Computed values

non-crystalline Ge0.07As0.07Sb0.23Te0.63 by r2SCAN+rVV10 (remark: a learned potential made the glass) → vibrational entropy at 300 K 5.94 k_B per atom, zero-point energy 18.0 meV/atom
amorphous As30Ge20Sb20Te30 by r2SCAN+rVV10 (remark: a learned potential made the glass) → vibrational entropy at 300 K 5.24 k_B per atom, zero-point energy 23.2 meV/atom
non-crystalline AlScOxNy (Al:Sc = 80:20, O:N = 65:35) by r2SCAN+rVV10 (remark: a learned potential made the glass) → vibrational entropy at 300 K 1.62 k_B per atom, zero-point energy 88.1 meV/atom
non-crystalline HfOxNy (O:N = 52:48) by r2SCAN+rVV10 (remark: a learned potential made the glass) → vibrational entropy at 300 K 2.51 k_B per atom, zero-point energy 67.4 meV/atom
non-crystalline SiMgOxNy (Si:Mg = 56:44, O:N = 52:48) by r2SCAN+rVV10 (remark: a learned potential made the glass) → vibrational entropy at 300 K 1.60 k_B per atom, zero-point energy 95.3 meV/atom
amorphous Ge31Sb31Se38 by r2SCAN+rVV10 (remark: a learned potential made the glass) → vibrational entropy at 300 K 5.08 k_B per atom, zero-point energy 24.4 meV/atom
amorphous Hf46Zr36Al18 oxynitride with 13% N by r2SCAN+rVV10 (remark: a learned potential made the glass) → vibrational entropy at 300 K 2.25 k_B per atom, zero-point energy 71.4 meV/atom
amorphous As21S79 by r2SCAN+rVV10 (remark: a learned potential made the glass) → vibrational entropy at 300 K 4.03 k_B per atom, zero-point energy 40.4 meV/atom
a-Co0.56Zr0.11Ge0.14P0.19 by r2SCAN meta-GGA (remark: a learned potential made the glass) → vibrational entropy at 300 K 3.45 k_B per atom, zero-point energy 40.1 meV/atom
non-crystalline Al2O3–P2O5 (62.5 mol% Al2O3, 37.5 mol% P2O5) by r2SCAN+rVV10 (remark: a learned potential made the glass) → vibrational entropy at 300 K 1.68 k_B per atom, zero-point energy 100 meV/atom
non-crystalline S0.5Sb0.4Te0.1 by r2SCAN+rVV10 (remark: a learned potential made the glass) → vibrational entropy at 300 K 4.74 k_B per atom, zero-point energy 29.3 meV/atom
amorphous Sb28Ge21Si6Te45 by r2SCAN+rVV10 (remark: a learned potential made the glass) → vibrational entropy at 300 K 5.51 k_B per atom, zero-point energy 21.7 meV/atom
non-crystalline Ti0.39Hf0.37Zr0.24O2 by r2SCAN+rVV10 (remark: a learned potential made the glass) → vibrational entropy at 300 K 2.24 k_B per atom, zero-point energy 71.1 meV/atom
a-Co0.66Hf0.16Nb0.11Ta0.07 by r2SCAN meta-GGA (remark: a learned potential made the glass; some cells are partly ordered) → vibrational entropy at 300 K 4.01 k_B per atom, zero-point energy 31.6 meV/atom
non-crystalline Si0.05Te0.49Se0.46 by r2SCAN+rVV10 (remark: a learned potential made the glass) → vibrational entropy at 300 K 5.65 k_B per atom, zero-point energy 22.1 meV/atom
amorphous Ge43Te57 by r2SCAN+rVV10 (remark: a learned potential made the glass) → vibrational entropy at 300 K 5.54 k_B per atom, zero-point energy 20.6 meV/atom
non-crystalline Si–B–N–H (23 at.% Si, 29 at.% B, 25 at.% N and 23 at.% H, ρ = 1.845 g/cm³) by r2SCAN+rVV10 (remark: a learned potential made the glass) → vibrational entropy at 300 K 1.26 k_B per atom, zero-point energy 145 meV/atom
amorphous Si69Ca31 oxynitride with 50% N by r2SCAN+rVV10 (remark: a learned potential made the glass) → vibrational entropy at 300 K 1.72 k_B per atom, zero-point energy 95.6 meV/atom
non-crystalline Zr0.93La0.07O1.965 by r2SCAN+rVV10 (remark: a learned potential made the glass) → vibrational entropy at 300 K 2.29 k_B per atom, zero-point energy 67.1 meV/atom
non-crystalline Zr0.93Y0.07O1.965 by r2SCAN+rVV10 (remark: a learned potential made the glass) → vibrational entropy at 300 K 2.26 k_B per atom, zero-point energy 67.7 meV/atom
non-crystalline C0.75B0.2Si0.05 (ρ = 2.945 g/cm³) by r2SCAN+rVV10 (remark: a learned potential made the glass) → vibrational entropy at 300 K 0.636 k_B per atom, zero-point energy 151 meV/atom
non-crystalline C0.5Si0.33N0.17 (ρ = 2.460 g/cm³) by r2SCAN+rVV10 (remark: a learned potential made the glass) → vibrational entropy at 300 K 1.20 k_B per atom, zero-point energy 116 meV/atom
a-Fe0.61Ta0.2Cr0.19 by r2SCAN meta-GGA (remark: a learned potential made the glass; some cells are partly ordered) → vibrational entropy at 300 K 3.80 k_B per atom, zero-point energy 34.1 meV/atom
non-crystalline Zr0.4Bi0.34Te0.26O1.83 by r2SCAN+rVV10 (remark: a learned potential made the glass) → vibrational entropy at 300 K 2.84 k_B per atom, zero-point energy 60.3 meV/atom